Simulation summary

crystal; symmetry; case; theory; remark; result
Ba2CuTeS5; Cmc21; -; r2SCAN+rVV10; -; Cu-projected spin moment magnitude from a calculation with spin-orbit coupling 0.24 Bohr magnetons
GeInSr; #129; -; r2SCAN; -; "theoretical density 5.35 g cm⁻³; energy above the lowest-energy combination of other phases 193 meV atom⁻¹; E_coh 3.10 eV atom⁻¹; Fermi-level density of states 0.62 per eV per atom"
FrGdMo₂O₈; #13; -; r2SCAN+U; -; electron effective mass m* 3.30 m0
CoSbTe; #31; -; r2SCAN; -; "Drude plasma frequency in the a direction 2.3 eV; ω_p (E ∥ b) 1.4 eV; ω_p (E ∥ c) 1.8 eV"
Mn9Fe4O24; Cm; -; r2SCAN+U; -; calculated lowest direct bandgap 1.46 eV
CeHICl; P63mc; -; r2SCAN+rVV10; -; "energy separation between the spin-up and spin-down valence band maxima 1.69 eV; opposite-spin CBM relative to the overall CBM 0.78 eV"
GaNi₂Pd; #123; -; WC; -; net magnetic moment μ 0.17 μB/atom
Zr3GeO8; I-42m; interstitial Ge, in the growth that favours it most; r2SCAN with HSE06 band edges; further charges may be stable; midgap formation energy 4.73 eV